BaGa<sub>2</sub>Te<sub>4</sub> in Cccm, free holes
functional: HSE06 + SOC
Seebeck coefficient at 600 K (doping 1e+18 per cm³): 594 μV/K
Seebeck coefficient at 600 K (doping 1e+19 per cm³): 398 μV/K
Seebeck coefficient at 600 K (doping 1e+20 per cm³): 216 μV/K
Seebeck coefficient at 600 K (doping 1e+21 per cm³): 77 μV/K

Ir2CuAl4 in R-3m
functional: DFT (PBEsol)
bulk modulus: 171 GPa

Ca<sub>4</sub>SbPO in I4mm
functional: HSE06 + SOC
undoped conductivity over relaxation time (a, 900 K): 0.00012 ×10¹⁸ per Ω m s
undoped conductivity over relaxation time (c, 900 K): 2.4e-05 ×10¹⁸ per Ω m s

CdAs<sub>2</sub> in I4<sub>1</sub>22, -4.5% biaxial strain in the (110) plane
functional: optPBE-vdW
volume: 25.0 Å³ per atom

SrSc2O4 in C2/m
functional: r2SCAN+D3(BJ)
lowest optical phonon at the zone centre (negative if imaginary): 60.07 cm⁻¹

MgZn<sub>2</sub>Te<sub>3</sub> in Cc, antisite Te on the Zn sublattice, site 4a at 0.0 0.25 0.5, in the growth that favours it most
functional: r2SCAN+rVV10 with HSE06 band edges
formation energy with Fermi level in mid gap: 1.91 eV

Sr<sub>4</sub>MgIn<sub>2</sub> in R-3m
functional: r2SCAN meta-GGA
unscreened plasma energy of free electrons: 1.88 eV
lowest plasmon: 9.59 eV
sunlight absorbed by an opaque piece: 47 %
daylight through a 10 nm film: 30 %
width of hyperbolic range: 0.00 eV
mean interband ε2 from 800 to 2500 nm: 24

Ni2RuSi6 in P-3m1
functional: r2SCAN meta-GGA
density: 5.26 g/cm³
energy above competing phases: 69 meV/atom
cohesive energy: 5.20 eV/atom
states at Fermi level: 0.25 per eV per atom

Ba<sub>2</sub>Sr<sub>2</sub>Bi<sub>2</sub>Se in I4/mmm
functional: r2SCAN shifted to the HSE06 gap + SOC
calculated onset above band gap: 0.11 eV
onset of direct absorption at 10 per μm: 1.32 eV
direct absorption at 589 nm: 28 per μm
efficiency of an ideal solar cell 0.5 μm thick by direct absorption: 14.5 %

Mg6TiO8 in Fm-3m, holes
functional: r2SCAN + SOC
Seebeck coefficient at 900 K (doping 1e+18 per cm³): 880 μV/K
Seebeck coefficient at 900 K (doping 1e+19 per cm³): 682 μV/K
Seebeck coefficient at 900 K (doping 1e+20 per cm³): 483 μV/K
Seebeck coefficient at 900 K (doping 1e+21 per cm³): 284 μV/K

Sc<sub>5</sub>As<sub>2</sub>Te<sub>2</sub> in Cmce
functional: r2SCAN meta-GGA
electrons per atom (filled shells, Sc 3d): 2.0
band centre from the Fermi level (filled shells, Sc 3d): -2.28 eV
electrons per atom (filled shells, As 4s): 1.6
band centre from the Fermi level (filled shells, As 4s): -11.78 eV
electrons per atom (filled shells, As 4p): 4.0
band centre from the Fermi level (filled shells, As 4p): -3.83 eV

TaAlGe in F222
functional: r2SCAN meta-GGA
wavelength (dip in reflectance): 410 nm
reflectance (dip in reflectance): 40 %

Sr2CuPtO6 in P21/c
functional: r2SCAN+U
calculated whole band gap of the insulating spin: 2.31 eV

YNi<sub>2</sub>B<sub>2</sub>C in I4/mmm
functional: r2SCAN meta-GGA
reflectance (450 nm): 53 %
reflectance (550 nm): 49 %
reflectance (633 nm): 52 %
reflectance (650 nm): 52 %

CaCdInCl<sub>5</sub> in C2/c
functional: r2SCAN+rVV10
field gradient Vzz (Ca): -1.77 ×10²¹ V/m²
field gradient's asymmetry (Ca): 0.19
quadrupole coupling size (Ca): 1.75 MHz
highest NQR line (Ca): 0.373 MHz
field gradient Vzz (Cd): -5.20 ×10²¹ V/m²
field gradient's asymmetry (Cd): 0.20

ordered WS<sub>1.2</sub>Se<sub>0.8</sub> in Cm
functional: rVV10
energy of formation: -0.72 eV per atom